When amorphous 70.1SiO2–29.9B2O3 (mol%) is calculated with r2SCAN+rVV10 (remark: a learned potential made the glass), the density is 2.048 g/cm³, the Young's modulus is 40.694 GPa, the mean coordination of the cations is 3.538, the mean bond length is 1.522 Å and the formation energy is -2.783 eV/atom. When amorphous 79HfO2–12TiO2–9ZrO2 (mol%) is calculated with r2SCAN+rVV10 (remark: a learned potential made the glass), the density is 8.63 g/cm³. When amorphous 62TiO2–38PbO (mol%) is calculated with r2SCAN+rVV10 (remark: a learned potential made the glass), the density is 5.91 g/cm³. We ran r2SCAN+rVV10 on Ge(SeO3)(TeO3) [P213] and found that its density is 5.11 g/cm³, its energy above competing phases is 4 meV/atom and its cohesive energy is 4.20 eV/atom. We ran r2SCAN+U on HfMoO4 [P4/mmm] and found that its density is 8.98 g/cm³ and its energy above competing phases is 52 meV/atom. When C24H14F12N4O8Rh2 [P-1] is calculated with r2SCAN+rVV10, the density is 2.10 g/cm³. We ran r2SCAN+rVV10 on Ti2TaSb [Ama2] and found that its density is 9.31 g/cm³, its energy above competing phases is 78 meV/atom, its cohesive energy is 5.59 eV/atom and its states at Fermi level is 0.87 per eV per atom. We ran r2SCAN+rVV10 on amorphous 84TiO2–16TeO2 (mol%) (remark: a learned potential made the glass) and found that its density is 4.190 g/cm³, its Young's modulus is 101.279 GPa, its mean coordination of the cations is 5.345, its mean bond length is 1.938 Å and its formation energy is -2.933 eV/atom. We ran r²SCAN on Sc2MoO6 [P321] and found that its density is 4.47 g/cm³, its energy above competing phases is 34 meV/atom and its cohesive energy is 6.49 eV/atom. We ran r²SCAN on Sr3YSb3 [P21/m] (no spin) and found that its density is 4.52 g/cm³ and its cohesive energy is 3.67 eV/atom. We ran r2SCAN+U on FePtO4 [I4_1md] and found that its density is 8.14 g/cm³. When amorphous As20S40Se40 is calculated with r2SCAN+rVV10 (remark: a learned potential made the glass), the density is 3.473 g/cm³, the Young's modulus is 12.3 GPa, the mean coordination is 2.20, the mean bond length is 2.289 Å and the formation energy is 0.0325 eV/atom. We ran r²SCAN on LuCuZnAsP [P3m1] and found that its density is 7.58 g/cm³, its energy above competing phases is 1 meV/atom and its cohesive energy is 4.01 eV/atom. We ran r2SCAN+rVV10 on amorphous 62.3HfO2–16.9Y2O3–13Al2O3–7.8ZrO2 (mol%) (remark: a learned potential made the glass) and found that its density is 7.11 g/cm³. When AgNbO3 [Cmcm] is calculated with r²SCAN, the density is 6.82 g/cm³. In experiments on AgNbO3 (perovskite type), the density is 6.782 g/cm³ (X-ray cell volume). We ran r²SCAN on OsPdSb [F-43m] and found that its density is 12.43 g/cm³, its mean distance to the nearest neighbour is 2.628 Å, its lattice constant a is 6.069 Å and its mean distance from the Sb site to its 8 nearest neighbours is 2.628 Å. We ran r²SCAN on Cu2HgSiTe2Se2 [C2] and found that its density is 6.34 g/cm³, its energy above competing phases is 35 meV/atom and its cohesive energy is 3.05 eV/atom. When DyCu31O48 [R3] is calculated with HSE06, the density is 6.35 g/cm³ and the energy above competing phases is 324 meV/atom. When NiAu4Sn10 [R-3m] is calculated with r²SCAN (remark: elastically unstable), the density is 9.30 g/cm³. We ran r2SCAN+rVV10 on V2WSe2S4 [P3m1] and found that its density is 5.48 g/cm³. When GaAuTe2 [R-3m] is calculated with r²SCAN, the density is 8.902 g/cm³, the mean distance to the nearest neighbour is 2.897 Å, the lattice constant a is 4.108 Å, the lattice constant c is 19.98 Å and the mean distance from the Ga site to its 6 nearest neighbours is 2.896 Å. We ran PBEsol on La6Cd3In [Pmm2] and found that its density is 7.084 g/cm³, its mean distance to the nearest neighbour is 3.085 Å, its lattice constant a is 5.179 Å, its lattice constant b is 7.823 Å, its lattice constant c is 7.437 Å and its mean distance from the Cd site to its 9 nearest neighbours is 3.304 Å. When amorphous 60Ta2O5–23Nb2O5–17La2O3 (mol%) is calculated with r2SCAN+rVV10 (remark: a learned potential made the glass), the density is 6.58 g/cm³. We ran r²SCAN on Sc2Ta3Ge4 [Pnma] and found that its density is 9.77 g/cm³, its energy above competing phases is -68 meV/atom, its cohesive energy is 5.96 eV/atom and its states at Fermi level is 0.30 per eV per atom.